- MgSeTe₃Zn₃ (space group Amm2): DFT-HSE06 unit-cell volume (16 atoms) 457.7 Å³
- Co₂Mo₂Ni (space group I4/mmm): CHGNet 0.3.0 (machine-learned potential) conventional cell volume (Z = 2) 127.6 Å³